When niobium(III) nitride (NbN) (I4_1md, tetragonal) is calculated with PET-OMAD-S (machine-learned potential), the entropy at 298.15 K is 31.72 J/(mol K). As measured, NbN (phase not stated) has a standard entropy of 34.52 J/(mol K) (298 K).
When L12 Ag3Au (Pm-3m) is calculated with PET-OMAD-S (machine-learned potential), the minimum optical phonon frequency ω_min at the Γ point (imaginary modes negative) is 104.0 cm⁻¹, the linear CTE α_avg (300 K) is 15.48 ppm/K, the average Grüneisen parameter at 300 K is 2.353, the C_P(T = 300 K) is 100.36 J/(mol K) and the entropy at 298.15 K is 167.52 J/(mol K).
We ran PBEsol, harmonic on BaSc2S4 (Cmcm, orthorhombic) and found that its edge ratio ν_high/ν_low of the lowest-frequency vibrational band gap calculated with PBEsol (1 if no gap opens) is 1, its zero-point vibrational energy calculated with PBEsol is 36.8 meV/atom, its harmonic lattice entropy at 298 K from PBEsol phonons is 208.6 J/(mol K) and its isochoric heat capacity at T = 298 K from harmonic lattice dynamics (DFT-PBEsol) is 160.3 J/(mol K).
We ran r2SCAN, harmonic on WNiB2 (Pmma, orthorhombic) and found that its vibrational entropy S_vib at 298 K (r2SCAN) is 76.0 J/(mol K), its softest cell-doubling zone-boundary phonon in r2SCAN (imaginary frequencies given as negative) is 28 cm⁻¹, its highest Γ-point phonon frequency without LO-TO splitting (r2SCAN) is 772 cm⁻¹, its avg. phonon freq. (DFT, r2SCAN) is 374 cm⁻¹, its r2SCAN ZPE is 69.5 meV/atom and its softest unstable phonon frequency calculated with the r2SCAN functional (negative, or 0 if there is none) is 0 cm⁻¹.
When Ga2InP3 (P3m1, trigonal) is calculated with PET-OMAD-S (machine-learned potential), the entropy at 298.15 K is 175.98 J/(mol K).
We ran PET-OMAD-S (machine-learned potential) on CuAu-ordered InGaSb2 and found that its minimum optical phonon frequency ω_min at the Γ point (imaginary modes negative) is 44.25 cm⁻¹, its linear CTE α_avg (300 K) is 2.070 ppm/K, its average Grüneisen parameter at 300 K is 0.210, its C_P(T = 300 K) is 96.20 J/(mol K) and its entropy at 298.15 K is 168.40 J/(mol K).
When rock-salt SrS (Fm-3m) is calculated with DFT-PBE, the linear CTE α_avg (300 K) is 14.52 ppm/K, the average Grüneisen parameter at 300 K is 1.497, the C_P(T = 300 K) is 48.40 J/(mol K) and the entropy at 298.15 K is 69.72 J/(mol K). Measurements on SrS (Fm-3m) find a linear thermal expansion coefficient of 14 10⁻⁶/K (rock salt, 298 K), a heat capacity of 48.7 J/(mol K) (298 K) and a standard entropy of 16.3 cal/(mol K) (298.15 K, low-temperature calorimetry).
When ScTi3N4 (I4/mmm, tetragonal) is calculated with a learned potential, harmonic, at constant volume, on a structure that the potential relaxed and DFT didn't, the lattice specific heat C_v at 298 K (harmonic phonons, ML potential) is 144.0 J/(mol K).
When NiAlCrO4 (P4122) is calculated with r2SCAN+U, quasi-harmonic to first order, at constant pressure, with the electrons' part, if any, the constant-pressure heat capacity C_p at 300 K calculated with r2SCAN+U is 123.9 J/(mol K).
We ran PBEsol, quasi-harmonic to first order, at constant pressure, with the electrons' part, if any on Pr2MgAu4Hg2 (R-3m, rhombohedral) and found that its C_p at 300 K (PBEsol) is 229.5 J/(mol K).
We ran r2SCAN+rVV10, harmonic on TlScSe2 (P63/mmc) (element: Tl) and found that its ratio of the frequencies just above and just below the lowest phonon gap in r2SCAN (1 for a gapless spectrum) is 1, its r2SCAN ZPE is 23.0 meV/atom, its vibrational entropy S_vib at 298 K (r2SCAN) is 173.6 J/(mol K), its r²SCAN-calculated harmonic lattice heat capacity C_v at 298 K is 96.0 J/(mol K), its Tl phonon band center from r2SCAN is 41 cm⁻¹ and its 1D u_rms(Tl) at 298 K (r2SCAN+rVV10) is 0.166 Å.
When Sb3AsTe3 (R3m) is calculated with PET-MAD, harmonic (on a structure that the potential relaxed and DFT didn't), the MLIP ratio of the top to the bottom of the first phonon gap (1 if gapless) is 1, the zero-point energy from a machine-learned potential is 16.7 meV/atom, the MLIP vibrational entropy S_vib at 298 K is 337.4 J/(mol K) and the lattice specific heat C_v at 298 K (harmonic phonons, ML potential) is 171.5 J/(mol K).
When delafossite CuAlO2 (R-3m) is calculated with DFT-PBEsol, the linear CTE α_avg (300 K) is 6.361 ppm/K, the average Grüneisen parameter at 300 K is 1.119, the C_P(T = 300 K) is 71.40 J/(mol K) and the entropy at 298.15 K is 65.64 J/(mol K). In the lab, it shows a linear thermal expansion coefficient of 4.1 10⁻⁶/K (delafossite, along c, 298 to 1273 K) and a standard entropy of 16 cal/(mol K) (298 K).
When antiperovskite Ni3InN is calculated with PET-OMAD-S (machine-learned potential), the minimum optical phonon frequency ω_min at the Γ point (imaginary modes negative) is 126.5 cm⁻¹, the linear CTE α_avg (300 K) is 11.29 ppm/K, the average Grüneisen parameter at 300 K is 2.017, the C_P(T = 300 K) is 111.65 J/(mol K) and the entropy at 298.15 K is 144.90 J/(mol K).
We ran PBEsol, quasi-harmonic to first order, at constant pressure, with the electrons' part, if any on TbNiPdP2 (I-4m2, tetragonal) and found that its C_p at 300 K (PBEsol) is 118.5 J/(mol K).
We ran DFT-PBEsol on SrAlSiH (P3m1, trigonal) and found that its entropy at 298.15 K is 89.48 J/(mol K).
We ran PET-OMAD-S (machine-learned potential) on Li4Mg3ZnAs4 (P-43m, cubic) and found that its linear CTE α_avg (300 K) is 17.32 ppm/K, its average Grüneisen parameter at 300 K is 1.239, its C_P(T = 300 K) is 274.8 J/(mol K) and its entropy at 298.15 K is 334.9 J/(mol K).
We ran PBEsol, harmonic on LaZn2Sn2 (I4/mmm) and found that its edge ratio ν_high/ν_low of the lowest-frequency vibrational band gap calculated with PBEsol (1 if no gap opens) is 1.49, its zero-point vibrational energy calculated with PBEsol is 20.4 meV/atom and its harmonic lattice entropy at 298 K from PBEsol phonons is 221.5 J/(mol K).
When wurtzite aluminium nitride (AlN) (P6_3mc, hexagonal) (at 20 GPa) is calculated with PET-OMAD-S (machine-learned potential), the entropy at 298.15 K is 19.636 J/(mol K). Measurements on AlN (P63mc) at ambient pressure find a standard entropy of 20.17 J/(mol K) (298.15 K).
We ran r2SCAN, harmonic, at constant volume on LiPt2Be (Fm-3m, cubic) and found that its r²SCAN-calculated harmonic lattice heat capacity C_v at 298 K is 82.8 J/(mol K).
We ran PBEsol+DMFT at 600 K on SrLaTiO4 (P4/nmm, tetragonal) and found that its magnetic-ion contribution to the states at the poorer edge of the DMFT gap (0 if there is no gap or a wide band sets it) is 0.0 % and its electronic heat capacity coefficient by DMFT is 21.0 mJ/(mol K²).
When NaSnP (R3m) (element: Na) is calculated with PBEsol, harmonic, the edge ratio ν_high/ν_low of the lowest-frequency vibrational band gap calculated with PBEsol (1 if no gap opens) is 1.3, the zero-point vibrational energy calculated with PBEsol is 29.9 meV/atom, the harmonic lattice entropy at 298 K from PBEsol phonons is 109.5 J/(mol K), the isochoric heat capacity at T = 298 K from harmonic lattice dynamics (DFT-PBEsol) is 70.2 J/(mol K), the mean vibration frequency ⟨ω⟩ of sodium atoms with the PBEsol functional is 126 cm⁻¹ and the PBEsol rms displacement of Na along one axis at 298 K is 0.167 Å.
We ran PET-OMat, harmonic, on a structure that the potential relaxed and DFT didn't on CuNiPt2O6 (Immm, orthorhombic) and found that its MLIP ratio of the top to the bottom of the first phonon gap (1 if gapless) is 1, its zero-point energy from a machine-learned potential is 69.1 meV/atom and its MLIP vibrational entropy S_vib at 298 K is 184 J/(mol K).
When SrB2C6 (P6/mmm) is calculated with PBEsol, quasi-harmonic to first order, at constant pressure, with the electrons' part, if any, the C_p at 300 K (PBEsol) is 102.6 J/(mol K).
When NbRh (P4/mmm, tetragonal) is calculated with PBEsol, harmonic, at constant volume, the isochoric heat capacity at T = 298 K from harmonic lattice dynamics (DFT-PBEsol) is 47.4 J/(mol K).
We ran r2SCAN, harmonic, at constant volume on gillardite (Cu3Ni(OH)6Cl2) and found that its r²SCAN-calculated harmonic lattice heat capacity C_v at 298 K is 277 J/(mol K).
We ran a learned potential, quasi-harmonic to first order, at constant pressure, on a structure that the potential relaxed and DFT didn't on Li4Y3Pd4Sb4 (P-43m, cubic) and found that its molar heat capacity C_p at 300 K using a machine-learning force field is 352 J/(mol K).
We ran a learned potential, quasi-harmonic to first order, at constant pressure, on a structure that the potential relaxed and DFT didn't on PrPdIn5 (P4/mmm) and found that its molar heat capacity C_p at 300 K using a machine-learning force field is 175.0 J/(mol K).
When rock salt sodium bromide (NaBr) is calculated with DFT-PBEsol, the linear CTE α_avg (300 K) is 40.92 ppm/K, the average Grüneisen parameter at 300 K is 1.708, the C_P(T = 300 K) is 51.64 J/(mol K) and the entropy at 298.15 K is 86.32 J/(mol K). When it is measured, the linear thermal expansion coefficient is 41.8 10⁻⁶/K (cubic, single crystal), the Grüneisen parameter is 1.56, the heat capacity is 51.38 J/(mol K) (298 K) and the standard entropy is 85.8 J/(mol K) (298.15 K).
We ran r2SCAN+rVV10, harmonic on K4CdP2 (R-3m, rhombohedral) (element: K) and found that its ratio of the frequencies just above and just below the lowest phonon gap in r2SCAN (1 for a gapless spectrum) is 1.05, its r2SCAN ZPE is 23.5 meV/atom, its vibrational entropy S_vib at 298 K (r2SCAN) is 292.6 J/(mol K), its K phonon band center from r2SCAN is 102 cm⁻¹, its K-sublattice mean force constant at the r2SCAN level is 27 N/m and its one-dimensional root-mean-square displacement of potassium at 0 K from r2SCAN is 0.0704 Å.
We ran PET-OMat, harmonic (on a structure that the potential relaxed and DFT didn't) on tantalum monohydride (TaH) (P6_3mc, hexagonal) (element: H) and found that its MLIP ratio of the top to the bottom of the first phonon gap (1 if gapless) is 7.43, its zero-point energy from a machine-learned potential is 139.1 meV/atom, its MLIP vibrational entropy S_vib at 298 K is 44.0 J/(mol K), its lattice specific heat C_v at 298 K (harmonic phonons, ML potential) is 25.8 J/(mol K) and its average vibrational frequency of H from a machine-learning potential is 1385 cm⁻¹.
When ThCl2F2 (C2/m, monoclinic) is calculated with PET-MAD, harmonic, at constant volume, on a structure that the potential relaxed and DFT didn't, the lattice specific heat C_v at 298 K (harmonic phonons, ML potential) is 113.0 J/(mol K).